When a neutral Al vacancy in Al2SbAs (space group I-42d) (Al-rich) is calculated with r2SCAN+rVV10, the unrelaxed formation energy is 4.04 eV.
When a neutral sodium vacancy in Na2Ba2UO2S4 (space group P-1) (Na-rich) is calculated with r²SCAN, the unrelaxed formation energy is 3.90 eV and the change of net moment is 0.9 μB.
We ran r²SCAN on a neutral tellurium vacancy in frohbergite (iron ditelluride) (Te-rich) and found that its unrelaxed formation energy is 2.92 eV and its change of net moment is 2 μB.
We ran r²SCAN on a neutral Zr vacancy in Zr5Ge4 (space group P41212) (site 4a at 0.17 0.17 0, Zr-rich) and found that its unrelaxed formation energy is 3.00 eV and its change of net moment is 0.0 μB.
We ran r²SCAN on a neutral tin vacancy in LaNi5Sn (space group P6_3/mmc) (Sn-rich) (remark: ends as Ni on Sn's site beside a vacancy of Ni) and found that its unrelaxed formation energy is 3.02 eV and its change of net moment is 0.7 μB.
When a neutral lanthanum vacancy in Sr3LaCu2O8 (space group Amm2) (La-rich) is calculated with r²SCAN, the unrelaxed formation energy is 13.95 eV and the change of net moment is 0.0 μB.
We ran r²SCAN on a neutral copper vacancy in CuWO3F2 (space group P2_1/m) (Cu-rich) and found that its unrelaxed formation energy is 6.26 eV.
When a neutral strontium vacancy in SrBi6O4(PO4)4 (space group P-1) (Sr-rich) is calculated with r²SCAN, the unrelaxed formation energy is 11.68 eV and the change of net moment is 1.9 μB.